DFT results

Compound	Symmetry	System	Theory	Remark	Result
Y4PTe2Se	P2/m	-	r2SCAN+rVV10	-	compression modulus 76 GPa
tetradymite-type Sb₂Te₂Se	-	-	r2SCANh	-	Debye temperature (ΘD) 158 K
strontium erbium uranium arsenide (Sr₃Er₂UAs₆)	#12	-	r2SCAN+rVV10 shifted to the HSE06 gap	-	static refractive index n(0) 3.37; ion-clamped dielectric constant 11.4; real part of the complex refractive index at 589 nm 4.65; optical anisotropy Δn in the long-wavelength limit 0.284; double refraction for 589 nm light 0.464; photon energy hν at the 1 per micron onset of direct absorption 1.39 eV
calcium diiodide (CaI₂)	#164	-	r2SCAN with the gap of HSE06, with independent particles	-	highest principal refractive index n_max (1310 nm) 1.98
hexagonal Ga2S3	P61	Ga vacancy, site 6a at 0.01 0.33 0, in the growth that favours it most	r2SCAN with HSE06 band edges	further charges may be stable	E_f(q = -3, EF = E_VBM) 6.74 eV
Ni₃Au₄ intermetallic	#139	-	r²SCAN	-	volumetric mass density 15.7 g cm⁻³
Ag1 La3 S7 Si1	#173	substitutional fluorine impurity at the sulfur site, 6c position, (x, y, z) = (0.12, 0.59, 0.77)	r2SCAN with HSE06 band edges	-	E(+/−) - E_VBM 2.39 eV; E_CBM - E(+/−) 0.41 eV
nickel gold silicide (Ni₃AuSi₆)	#166	-	r²SCAN	-	imaginary dielectric function ε2 (interband only) at 3 eV 20; imaginary dielectric function ε2 (interband only) at 5 eV 11